{"formula": "ordered Mg₀.₅Cd₀.₅In", "sg": "P4/mmm, No. 123", "xc": "r²SCAN", "electrical resistivity due to phonon scattering at 300 K in the direction of highest conductivity, calculated with r²SCAN [uOhm cm]": 7.28, "r2SCAN electrical resistivity anisotropy ratio (max/min)": 1.23, "ρph(77 K) from Ziman's formula with r2SCAN [uOhm cm]": 1.71, "r2SCAN relative temperature coefficient of the electron-phonon resistivity, d(ln ρ)/dT, at 300 K [% per K]": 0.342, "Drude relaxation time at 300 K (r2SCAN) [fs]": 6.9, "intraband plasma energy at the r2SCAN level [eV]": 9.59}